DFT results

amorphous Ta0.53Nb0.47O2.5 by r²SCAN+rVV10 (remark: a learned potential made the glass; the cells have voids) => specific mass 5.56 g/cm³
hexagonal La7Y2 [P-62m, hexagonal] by r2SCAN => volumetric mass density 5.72 g/cm³